Computed values

1. CrSnVO6 (P4_2nm), at T = 600 K: r2SCAN+U median free path (heat carriers) 11 nm, median speed (heat carriers) 3.8 km/s, median lifetime (heat carriers) 2.4 ps
2. MgZrIrAl (F-43m): r2SCAN meta-GGA largest longitudinal e 1.48 C/m², largest longitudinal d 7.2 pC/N, largest shear d 12.5 pC/N, size of hydrostatic d 0.0 pC/N, largest longitudinal g 21.8 mV m/N, largest thickness coupling k2 2.4 %
3. TaNiCuZn (F-43m): PET-OMat-S (machine-learned potential) lowest optical phonon at the zone centre (negative if imaginary) 152.6 cm⁻¹
4. CsRbNa2Cl4 (P2/m): HSE06 hybrid DFT computed least direct gap 6.07 eV, computed band gap with spin-orbit coupling 6.05 eV
5. AlIn3NP3 (Cm), +1.2% shear strain between [100] and [010]: PET-MAD-S 1.6 (machine-learned potential) energy relative to the unstrained cell 0.258 meV/atom, shear stress 0.344 GPa
6. K4P2S6·4H2O (011) surface (P2_1/c), terminated by H over O: r2SCAN meta-GGA surface energy 0.21 J/m2
7. Zr5PdBi3 (P63/mcm): r2SCAN meta-GGA mean Bader charge (Zr) 1.14 e, mean Bader charge (Pd) -1.42 e, mean Bader charge (Bi) -1.43 e
8. Pb5SSe2Te2 (C2/m): revTPSS (remark: doubtful) mean electron effective mass 0.15 m_e
9. ZrNbSn (I4/mmm): r2SCAN+DMFT at 600 K with a fixed double counting magnetic ions' share of the states at the poorer edge of the gap by DMFT, taken as 0 if there is no gap or a wide band sets it 0.00 %
10. MnB4 (P2_1/c): BEEF-vdW net magnetic moment 0.00 μB/atom
11. CrTi3O8 (Pmmm): r2SCAN meta-GGA (remark: the magnetic order is undecided) largest atomic moment 1.84 μB, magnetisation 0.19 T, size of the spin polarisation at Fermi level 100 %, lead of parallel spins over the best other order -1 meV per magnetic atom
12. Rb2SrCuCl5 (Cmc2_1): HSE06 hybrid DFT computed band gap 3.98 eV
13. SrVSbO6 (P-31c): r2SCAN meta-GGA volume 13.7 Å³/atom
14. MgB9N(0001) [R-3m] on MgAl2O4(111) [Fd-3m]: r2SCAN+rVV10 with HSE06 band edges valence offset (film less substrate) 3.44 eV, conduction offset (film less substrate) -1.48 eV
15. PuZnAsO (R-3m): r2SCAN meta-GGA volume 18.4 Å³/atom
16. Ag2InGaTe4 (I-4), Ag-on-In antisite defect (Ag_In): r2SCAN+rVV10 with HSE06 band edges (remark: further charges may be stable) transition level above valence band (-1/-2) 0.46 eV, transition level below conduction band (-1/-2) 0.67 eV
17. RbNaTa2O6 (Fm-3m): DFT (PBEsol) shear modulus (Hill average) 125.4 GPa, Young's modulus (Hill average) 312.4 GPa, elastic constant C11 451.6 GPa, elastic constant C12 80.44 GPa, elastic constant C44 96.06 GPa
18. LaYbS3 (Pnma), at T = 300 K: r2SCAN meta-GGA lattice thermal conductivity within one 100 nm grain (a) 1.4 W/(m K), lattice thermal conductivity within one 100 nm grain (b) 1.1 W/(m K), lattice thermal conductivity within one 100 nm grain (c) 1.1 W/(m K)
19. NbP(001) [I4_1md] on Pt(111) [Fm-3m]: r2SCAN+rVV10 shortest distance across 2.58 Å
20. Ba2Zr6O13 (C2/m): HSE06 hybrid DFT computed band gap 0.00 eV
21. K6MgBr8 (Fm-3m): r2SCAN+rVV10 electrons per atom (filled shells, K 3p) 6.0, band centre from the valence band top (filled shells, K 3p) -11.47 eV, electrons per atom (filled shells, Br 4p) 5.8, band centre from the valence band top (filled shells, Br 4p) -0.63 eV
22. BaCu2O2 (I4_1/amd), F substituting for O (F_O), under the most favorable growth conditions for the defect: r2SCAN with HSE06 band edges formation energy with Fermi level in mid gap 2.49 eV
23. InSe(0001) [P-6m2] on Zn3Mo2O9(001) [P2_1/m]: r2SCAN+rVV10 with HSE06 band edges valence offset (film less substrate) 1.33 eV, conduction offset (film less substrate) -1.97 eV
24. Sr2BiGaS5 (Cmc2_1): r2SCAN+rVV10 bulk over shear modulus 1.93, longitudinal sound speed 4.31 km/s, transverse sound speed 2.38 km/s, mean sound speed 2.65 km/s, Debye temperature 273 K, minimum lattice thermal conductivity 0.60 W/(m K)
25. GaAlGeO5 (P-1), NM calculation: r2SCAN+U formation energy -2.46 eV/atom
26. LaPdCuSn2 (P4/nmm): r2SCAN meta-GGA density 8.22 g/cm³
27. ordered Rb1.5K0.5S (P-4m2): r2SCAN+SOC valence spin splitting 0.00 meV, conduction spin splitting 0.00 meV
28. Ni3Ga (I4/mmm), uniaxial [110] strain of +1.5%, laterally clamped: PET-MAD-S 1.6 (machine-learned potential) energy relative to the unstrained cell 2.176 meV/atom, uniaxial stress, positive in tension 4.161 GPa
29. Ce3GeO8 (I-42m): HSE06 hybrid DFT computed band gap 3.41 eV
30. YSc2Sb3 (I4/mmm): r2SCAN+rVV10 elastic constant (C11) 120 GPa, elastic constant (C12) 63.8 GPa, elastic constant (C13) 22.4 GPa, elastic constant (C33) 165 GPa, elastic constant (C44) 27.7 GPa, elastic constant (C66) 70.5 GPa
31. BiSbTeO6 (P-31c): r2SCAN meta-GGA volume 14.4 Å³/atom
32. Ba3GaO5 (I4/mcm): HSE06 hybrid DFT density of states within about 0.4 eV of the Fermi level 0.740 states/eV per atom